DFT results

* trigonal Hf2VS4Te2 (P3m1, No. 156): rev-vdW-DF2 (remark: another spin order may be lower) net magnetic moment 1.18 μB/formula unit
* LaIO4 (Pc): r2SCAN+D4 net magnetic moment 0.00 μB/formula unit